DFT results

r2SCAN with HSE06 band edges predicts that nitrogen at the oxygen position in Ba3Al(BO3)3 (R-3) (site 18f at 0.03 0.89 0.13) has an Ec − ε(+/0) of 5.79 eV, an ε(0/−) − Ev of 2.71 eV and an Ec − ε(0/−) of 3.63 eV.
r²SCAN gives LiAlSi2O3N2 (P63/mmc) a self-trapping energy for holes of 0.70 eV and a self-trapped hole level depth of 1.75 eV.
r²SCAN gives NbFe4Au (F-43m) a C_abs/V of a small sphere in water (400–700 nm) of 13 μm²/μm³ and a C_abs/V of a small sphere in water (700–1350 nm) of 3.8 μm²/μm³.
r²SCAN gives YMnNiC2 (I-4m2) an average volume per atom of 11 Å³ per atom.